Simulation summary

[DFT-r2SCAN] HfIrPtZn (space group I-4m2), 193Ir Mössbauer spectrum: isomeric shift of iridium referred to Ir metal = 0.18 mm/s
[DFT-r2SCAN] Ba2ScIrO6 (space group Fm-3m), 193Ir Mössbauer spectrum: isomeric shift of iridium referred to Ir metal = -0.17 mm/s, nuclear quadrupole splitting of Ir = 0.00 mm/s
[DFT-r2SCAN] V4Cr3Ir (space group P4/mmm), 193Ir Mössbauer effect: isomeric shift of iridium referred to Ir metal = 2.14 mm/s
[DFT-r2SCAN] NaIr3B2 (space group P6/mmm), 193Ir Mössbauer spectrum: isomeric shift of iridium referred to Ir metal = -0.21 mm/s